Computed values

1. Co6Nb7 mu phase: DFT (PBE) unit cell volume (hexagonal axes, Z = 3) 558.0 Å³
2. cubic GaSe8V4: PBE+U unit cell volume (Z = 4) 1149 Å³
3. MgZnO2 (magnesium zinc oxide) (space group P3m1): DFT (PBEsol) unit cell volume (4 atoms) 47.33 Å³
4. Ge4Si5Sn (space group Imm2): GAM unit cell volume (20 atoms) 463.8 Å³
5. Sr-Ni-Sn compound SrNiSn3 (space group I4mm): DFT (PBE) unit cell volume (Z = 2) 252.3 Å³
6. GePtTe (space group Pmn21): r2SCAN+rVV10 unit cell volume (6 atoms) 128.1 Å³
7. GaAs (gallium arsenide): DFT (r2SCAN) unit cell volume 183.2 Å³, number of atoms in the cell 8
8. Al2As2In3Sb3 (space group R3m): hybrid DFT (HSE06) unit cell volume (hexagonal axes) 898.9 Å³, number of formula units Z 3, volume per atom 29.96 Å³
9. LuGaB2O6 (space group R-3): DFT (PBEsol) unit cell volume (hexagonal axes) 296.3 Å³, number of formula units Z 3
10. Au-Cu-Ti compound AuCu2Ti (space group F-43m): DFT (PBE) unit cell volume 234.5 Å³, number of formula units Z 4
11. O7P2V (space group P21): PBE+U unit cell volume 262.4 Å³, number of atoms in the cell 20
12. FHOV (space group Pmn21): DFT (r2SCAN) unit cell volume (8 atoms) 75.20 Å³, volume per atom 9.400 Å³
13. In4S6Se2Sn (space group R3m): r2SCAN+rVV10 unit cell volume (hexagonal axes) 946.5 Å³, number of atoms in the cell 39
14. LaAlO3 (lanthanum aluminum oxide) (space group P-3m1): MACE-MPA-0 (machine-learned potential) unit cell volume (10 atoms) 127.2 Å³
15. defect chalcopyrite Ga2S4Zn: DFT (r2SCAN) unit cell volume (Z = 2) 292.6 Å³
16. FeAl (space group P21/m): DFT (r2SCAN) unit cell volume (Z = 4) 101.7 Å³
17. AuCu5Sn6 (space group P-3m1): DFT (PBEsol) unit cell volume 227.8 Å³, number of atoms in the cell 12
18. CdSc2O4 (cadmium scandium oxide) (space group R3m): DFT (PBEsol) unit cell volume (hexagonal axes, Z = 6) 558.0 Å³
19. Ag (space group Fm-3m): DFT (LDA) unit cell volume 64.09 Å³, number of atoms in the cell 4, volume per atom 16.02 Å³
20. CaF2 (calcium fluoride) (space group P42/mnm): DFT (PBEsol) unit cell volume (6 atoms) 94.11 Å³
21. F2Na4NiO7P2 (space group Imma): r2SCAN+U unit cell volume 816.0 Å³, number of formula units Z 4
22. H4In3S4Tl (space group P1): MACE-MPA-0+D3(BJ) (machine-learned potential) unit cell volume 295.5 Å³, number of atoms in the cell 12
23. AgCdLiSe3SiTe (space group P1): optB86b-vdW unit cell volume (Z = 1) 209.2 Å³
24. V5C6 (vanadium carbide) (space group Cmmm): DFT (PBEsol) unit cell volume (Z = 2) 182.3 Å³
25. Hf2S6Se4Sn3 (space group P3m1): rev-vdW-DF2 unit cell volume 357.6 Å³, number of formula units Z 1, volume per atom 23.84 Å³
26. Sr-Ni-Sn compound Sr3Ni4Sn4 (space group Immm): DFT (r2SCAN) unit cell volume (22 atoms) 520.5 Å³, volume per atom 23.66 Å³
27. Nb-V-Au compound NbV3Au2 (space group Amm2): DFT (r2SCAN) unit cell volume (Z = 2) 184.6 Å³
28. Al2GeO5 (space group Cmcm): rigid-ion Morse (force field) (remark: doubtful: it relaxed to a cell whose proportions differ from the given one's by over 8%) unit cell volume (32 atoms) 313.0 Å³
29. TaNbSi2P2 (space group P4mm): PET-OMAD-S (machine-learned potential) unit cell volume (6 atoms) 88.98 Å³
30. BiAuTe2 (space group R-3m): r2SCAN+rVV10 unit cell volume (hexagonal axes) 458.4 Å³, number of atoms in the cell 12
31. Mo4S3Se3Te2 (space group Pm): PBE+D3(BJ) unit cell volume 237.5 Å³, number of atoms in the cell 12
32. FO2Os (space group P21/c): r2SCAN+rVV10 unit cell volume (Z = 4) 181.6 Å³